Calculated properties

| crystal | space group | system | functional | remark | result |
|---|---|---|---|---|---|
| Ca2Sb2O7 | Imma | at 300 K | r²SCAN | - | cubic anharmonicity of the forces at classical thermal amplitudes as a percentage of the harmonic term 14; four-phonon scattering as a percentage of all scattering of heat-carrying phonons 20; 100 × κC/(κP + κC) 23 |
| orthorhombic dipotassium sulfate | - | - | r²SCAN | - | heat capacity per unit mass at constant volume and 298 K 0.722 J/g·K |
| Ba6O3NF2 | C2/m | - | r²SCAN | - | Fermi-level DOS projected onto Ba 5d orbitals (per eV per Ba atom) 0.37; Fermi-level DOS projected onto O 2p orbitals (per eV per O atom) 0.012; Fermi-level DOS projected onto N 2p orbitals (per eV per N atom) 0.030; Fermi-level DOS projected onto F 2p orbitals (per eV per F atom) 0.008 |
| CaScAs | I4/mmm | - | r²SCAN | - | scandium site moment 0.45 μB |
| Y₂MnO₄(AsO₄) | I4̄m2, tetragonal | at 300 K | r2SCAN+U | - | κL along a in a single 100 nm grain 5.9 W/mK; intragrain lattice thermal conductivity along b for a grain size of 100 nm 5.9 W/mK; lattice thermal conductivity κL of an individual 100 nm crystallite along the c axis 9.3 W/mK |
| LiSr₂SiO₄F | P2₁/m, monoclinic | - | r²SCAN | without LO-TO splitting | highest phonon wavenumber at q = 0 (without LO–TO splitting) 985 cm⁻¹ |
| CsMnP | P4/nmm, tetragonal | - | r2SCAN+rVV10 | - | hydrostatic pressure coefficient of the energy gap -130 meV/GPa; theoretical band-gap deformation potential dE_g/d ln V 3.00 eV; theoretical derivative of the smallest direct gap with respect to ln V 3.00 eV; normalized volume derivative of the magnetic moment, (V/M)(dM/dV) 0.15; bulk modulus 23.0 GPa |
| LuScO₂ | R3̄m, rhombohedral | - | r²SCAN | - | V/N 15.9 Å³/atom |
| HfIrPtAu | Pmmm, orthorhombic | - | vdW-DF3-opt1 | - | lowest zone-center optical phonon frequency (negative if imaginary) 103.2 cm⁻¹ |
| LaFeGe₃ | I4mm, tetragonal | - | r²SCAN | - | sum of the elastic compliance constants s11 and s12 at 0 K 6.35 1/TPa; s13(0 K) -2.20 1/TPa; s33(0 K) 8.44 1/TPa |
| Ba₃GaAlSn₂ | Imm2, orthorhombic | - | PET-MAD-S 1.6 (machine-learned potential) | - | K0 32 GPa |
| Ba₅Sb₂AsO | Cmc2₁, orthorhombic | - | r2SCAN+rVV10 | - | density of states effective mass for electrons 5.4 m0; effective conduction band density of states (300 K) 3.2e+20 per cm³; separation between the lowest conduction band and the next one of the same spin 0.00 eV; hole effective mass 1.3 m0; density of states effective mass of holes 2.4 m0; NV (300 K) 9.3e+19 per cm³ |
| BiInSeS₂ | P2₁/m, monoclinic | - | r2SCAN+rVV10 | - | b-axis hole mass mh,b 0.96 m0; hole eff. mass (2° from c) 1.1 m0; hole effective mass mh* at 2° from the (100) normal 1.9 m0 |
| Cs₂AgLuF₆ | Fm3̄m, cubic | - | r²SCAN | - | formation energy per atom -3.21 eV per atom |
| SrLaCuSi3 | Fmmm | - | r²SCAN | - | unscreened free-carrier plasma energy ħω_p 2.60 eV; minimum Drude plasma frequency over polarization directions 1.97 eV; lowest-energy plasmon 13.72 eV; solar absorptivity of the opaque material 56 %; T_vis of a 10 nm film 29 %; width of the hyperbolic frequency range 0.00 eV |
| TlPrTe2 | R-3m | electrons | r2SCAN+SOC | The undoped crystal's own electrons and holes change the coefficient by 10 μV/K or more up to 10¹⁸ per cm³ at 600 K and up to 10¹⁹ at 900 K, and the second set's often at heavier doping and lower temperature too. Those values hang on the gap, and on giving electrons and holes the same relaxation time. r2SCAN usually makes a gap too narrow. In the DFT code and without spin-orbit coupling, HSE06 gives these bands a gap of 0.95 eV | maximum PF/τ at 300 K 21 ×10¹⁰ W/(m K² s); maximum PF/τ at 600 K 49 ×10¹⁰ W/(m K² s); maximum PF/τ at 900 K 72 ×10¹⁰ W/(m K² s) |
| Ba2Rh2Zn3 | C2/m | - | r²SCAN | - | imaginary part of the interband dielectric function at 0.5 eV 67; imaginary part of the interband dielectric function at 0.75 eV 43; imaginary part of the interband dielectric function at 1 eV 37; imaginary part of the interband dielectric function at 1.25 eV 23; imaginary part of the interband dielectric function at 1.5 eV 17; imaginary part of the interband dielectric function at 2 eV 15 |
| CaSi on Ge(111) | - | - | r²SCAN | - | energy per unit interface area 0.226 J/m^2 |
| Mg₃Pt₁₂Sn | P4/mmm, tetragonal | - | r²SCAN | - | optical dielectric constant (real part, 633 nm) -4.9; imaginary relative permittivity (2nk) at 633 nm 36 |
| Sr₃SeS₂ | Immm, orthorhombic | - | r2SCAN+rVV10 | - | CBM effective mass 0.41 m0 |
| zinc chromate(VI) (ZnCrO₄) | Cmcm, orthorhombic | - | r²SCAN | - | Fröhlich coupling constant α for electrons 3.34; polaron binding energy for electrons 182 meV; polaron-renormalized electron effective mass 5.2 m0; Fröhlich polaron coupling constant for holes 2.58; polaron binding energy Ep (holes) 138 meV; polaron mass for holes 2.4 m0 |
| Sr2ZnO3 | Pnma | interstitial Zn | HSE | further charges may be stable | transition level ε(2+/+) measured from the VBM 3.31 eV; transition level ε(2+/+) measured down from the CBM 0.98 eV; transition level ε(+/0) measured from the VBM 3.71 eV; transition level ε(+/0) measured down from the CBM 0.59 eV |
| Tl₃IO₆ | R3, rhombohedral | - | r²SCAN | - | K0 30 GPa |
| Sr3Ag3Zn2 | Cmcm | - | r²SCAN | - | Ag–Zn nearest-neighbor distance 2.69 Å; Sr–Ag nearest-neighbor distance 3.25 Å |